Simulation summary

[HSE06] Ca2LaTaO6 in Pc: volume of the conventional unit cell (20 atoms) = 272.8 Å³